Calculated properties

* MgS [R3m]: r2SCAN second-order elastic constant C11 90.9 GPa, second-order elastic constant C12 49.6 GPa, second-order elastic constant C13 41.4 GPa, second-order elastic constant C33 92.0 GPa, second-order elastic constant C44 19.5 GPa, second-order elastic constant C14 -2.6 GPa
* Cs2RbAlSb2 [Ibam]: r2SCAN+rVV10 second-order elastic constant C11 18.7 GPa, second-order elastic constant C12 8.7 GPa, second-order elastic constant C13 5.6 GPa, second-order elastic constant C22 28.7 GPa, second-order elastic constant C23 9.9 GPa, second-order elastic constant C33 37.9 GPa
* Ba3FeSbO7 [I4mm]: r2SCAN+U second-order elastic constant C11 218 GPa, second-order elastic constant C12 75.8 GPa, second-order elastic constant C13 63.9 GPa, second-order elastic constant C33 118 GPa, second-order elastic constant C44 45.8 GPa, second-order elastic constant C66 88.1 GPa
* BaSn4 [Cmcm]: r2SCAN second-order elastic constant C11 62.9 GPa, second-order elastic constant C12 36.1 GPa, second-order elastic constant C13 35.7 GPa, second-order elastic constant C22 70.9 GPa, second-order elastic constant C23 22.6 GPa, second-order elastic constant C33 59.3 GPa
* AgCuAsO4 [I-4]: r2SCAN second-order elastic constant C16 1.5 GPa
* CaPS4 [P-1]: r2SCAN+rVV10 second-order elastic constant C24 4.5 GPa, second-order elastic constant C25 -3.0 GPa, second-order elastic constant C26 -5.4 GPa, second-order elastic constant C34 7.6 GPa, second-order elastic constant C35 2.0 GPa, second-order elastic constant C36 -3.7 GPa
* FeNi2 [C2/m]: r2SCAN second-order elastic constant C11 319 GPa, second-order elastic constant C12 173 GPa, second-order elastic constant C13 125 GPa, second-order elastic constant C22 253 GPa, second-order elastic constant C23 160 GPa, second-order elastic constant C33 325 GPa
* skutterudite LaRu4As12: r2SCAN second-order elastic constant C11 258 GPa, second-order elastic constant C12 75.8 GPa, second-order elastic constant C44 76.5 GPa
* VO2 [P1]: r2SCAN+U second-order elastic constant C24 14.5 GPa, second-order elastic constant C25 -11.1 GPa, second-order elastic constant C26 -7.1 GPa, second-order elastic constant C34 1.8 GPa, second-order elastic constant C35 -11.0 GPa, second-order elastic constant C36 4.0 GPa
* Ti2SbSe6 [C2/m]: r2SCAN+rVV10 second-order elastic constant C11 44.1 GPa, second-order elastic constant C12 21.7 GPa, second-order elastic constant C13 33.5 GPa, second-order elastic constant C22 105 GPa, second-order elastic constant C23 22.3 GPa, second-order elastic constant C33 59.0 GPa
* ScAlSe3 [Pnma]: r2SCAN+rVV10 second-order elastic constant C44 15.7 GPa, second-order elastic constant C55 23.3 GPa, second-order elastic constant C66 18.8 GPa
* Cs3AsO4 [Pnma]: r2SCAN second-order elastic constant C44 14.6 GPa, second-order elastic constant C55 13.0 GPa, second-order elastic constant C66 16.0 GPa